Calculations on Tb on Ag's site in AgZn2GaO4 (I-42m) with HSE (remark: further charges may be stable; 4f levels left out) yield a charge-state transition level (+2/+1) referenced to the VBM of 1.53 eV, a charge-state transition level (+2/+1) under the CBM of 0.11 eV, a charge-state transition level (+1/0) referenced to the VBM of 1.62 eV and a charge-state transition level (+1/0) under the CBM of 0.03 eV.

Calculations on C6H4ClN3 (Fdd2, #43) with r2SCAN+rVV10 yield a distance to the convex hull of 465 meV atom⁻¹, a cohesive energy per atom of 4.94 eV per atom and a crystal density of 1.64 g cm⁻³.

Calculations on Cr6Al2GaB6 (C2/m, #12) (+3% biaxial (100) strain at constant perpendicular cell length) with PET-MAD-S 1.6 (machine-learned potential) yield an elastic strain energy of 24.78 meV atom⁻¹ and a mean in-plane stress (negative in compression) of 13.29 GPa.

With HSE06+D3(BJ), we obtain for a two-dimensional crystal of Hf2TiTe6 (R-3, #148) (2-layer stack) a vacuum work function of 4.78 eV.

Calculations on SrUF6 (Fm-3m, #225) with HSE yield a max abs(m) in U atomic spheres of 1.67 μB.

With PBEsol+D3(BJ), we obtain for the (001) surface plane of beta-CsBiS2 (P21/c, #14) (d_slab = 3.6 Å) a surface electron affinity of 1.99 eV.

With r²SCAN, we obtain for V2Mo2Al (C2/m, #12) (remark: metallic, and in good metals electrons carry most of the heat) a ratio of bulk modulus to shear modulus of 2.54, a longitudinal sound velocity v_L of 6.32 km s⁻¹, a transverse sound velocity of 3.21 km s⁻¹, a Debye sound velocity v_D of 3.60 km s⁻¹, a Debye temperature T_D of 439 K and a κ_L,min of 1.2 W m-1 K-1.

Calculations on InSbSe (Cm, #8) with r2SCAN+rVV10 (remark: without LO-TO splitting) yield a highest optical phonon frequency at Γ of 214 cm⁻¹.